Task: estimate the r²SCAN+U+rVV10 result for RbWCl6 (space group C2/c).
Answer: Rb 4p electron count per atom (filled states) 6.0, DOS-weighted average of E − E_VBM over occupied Rb 4p states -9.37 eV, W 5d electron count per atom (filled states) 4.1, Cl 3p electron count per atom (filled states) 5.4 and DOS-weighted average of E − E_VBM over occupied Cl 3p states -2.50 eV

Q: What does DFT-r2SCAN give for B2 WMo?
A: The average on-site IFC (W) is 253 N/m and the average on-site IFC (Mo) is 278 N/m.

Task: estimate the r²SCAN+rVV10 result for Sr3AsN (space group Pnma, no. 62).
Answer: vibrational free energy F_vib at T = 50 K 29 meV/atom, vibrational free energy F_vib at T = 100 K 23 meV/atom, vibrational free energy F_vib at T = 200 K 1 meV/atom, vibrational free energy F_vib at T = 298 K -33 meV/atom, vibrational free energy F_vib at T = 600 K -178 meV/atom and vibrational free energy F_vib at T = 1000 K -431 meV/atom

Q: What does DFT-r2SCAN give for Au2AgGa (space group P4/mmm, no. 123)?
A: The Fermi-level DOS including spin-orbit effects is 0.30 per eV per atom.

Task: estimate the revTPSS result for LaNiO2 (space group P4/mmm).
Answer: elastic modulus C33 247 GPa, elastic modulus C44 50.4 GPa and elastic modulus C66 80.0 GPa

Q: What does r²SCAN+rVV10 give for C16H26Cl4N2O8Pt (space group P-1)?
A: The electron band mass is 5.00 m_e.

Q: What does r²SCAN+rVV10 with HSE06 band edges give for a F-43m GaAs (110)/F-43m SiGe (110) junction, fit 2 (remark: this method missed its lab check)?
A: The barrier height for holes going from GaAs to SiGe is -0.29 eV and the barrier height for electrons going from SiGe to GaAs is 0.01 eV.

Task: estimate the r²SCAN+rVV10 result for a-Al2O3-ZrO2-SiO2 (molar ratio 56.2:26.6:17.2) (remark: a learned potential made the glass).
Answer: gravimetric density 3.518 g cm⁻³, tensile modulus 129.907 GPa, ⟨CN_cation⟩ 4.774, average nearest-neighbor bond length 1.863 Å and formation energy E_f -3.253 eV atom⁻¹

Task: estimate the r²SCAN+rVV10 result for Ge8Te7Se (space group R3m, no. 160).
Answer: root-mean-square displacement of Ge along one axis at 298 K 0.118 Å, root-mean-square displacement of Te along one axis at 298 K 0.103 Å and root-mean-square displacement of Se along one axis at 298 K 0.116 Å

Q: What does HISS give for Zr3PtNiAgAl3 (space group P-62m, no. 189)?
A: The computed bandgap energy is 0.0 eV.

Q: What does DFT-r2SCAN give for CuPtRhS4 (space group Imma)?
A: The Cu 3d electron count per atom (filled states) is 9.7, the DOS-weighted average of E − E_VBM over occupied Cu 3d states is -2.05 eV, the Pt 5d electron count per atom (filled states) is 8.3, the DOS-weighted average of E − E_VBM over occupied Pt 5d states is -4.30 eV, the Rh 4d electron count per atom (filled states) is 7.8 and the DOS-weighted average of E − E_VBM over occupied Rh 4d states is -2.66 eV.

Q: What does HSE06 + SOC give for holes in ScMo2O7F (space group P2/c, no. 13)?
A: The 600 K Seebeck coefficient when doped to 1e+18 carriers per cubic centimeter is 733 μV K⁻¹, the 600 K Seebeck coefficient when doped to 1e+19 carriers per cubic centimeter is 534 μV K⁻¹, the 600 K Seebeck coefficient when doped to 1e+20 carriers per cubic centimeter is 337 μV K⁻¹ and the 600 K Seebeck coefficient when doped to 1e+21 carriers per cubic centimeter is 155 μV K⁻¹.

Q: What does DFT-r2SCAN give for InGa3AlN5 (space group R3m, no. 160) ((0001) plane strained biaxially by +1.6%, remaining dimensions unchanged)?
A: The energy difference ΔE with respect to the unstrained lattice is 8.231 meV/atom and the average in-plane stress (tensile positive) is 6.641 GPa.

Q: What does r²SCAN+U give for CuCd(SeO3)2 (space group P21/c, no. 14)?
A: The average Bader charge of Cu is 1.26 e, the average Bader charge of Cd is 1.41 e, the average Bader charge of Se is 2.06 e and the average Bader charge of O is -1.13 e.

Q: What does DFT-r2SCAN give for Ti4SnC2Te (space group P-6m2, no. 187)?
A: The shear modulus μ is 94.0 GPa, the tensile modulus is 231 GPa, the Poisson ratio is 0.23, the volumetric mass density is 6.37 g cm⁻³, the K is 143 GPa and the universal anisotropy index A^U is 0.03.

Task: estimate the vdW-DF-cx result for orthorhombic barium dibromide.
Answer: computed bandgap energy 4.2 eV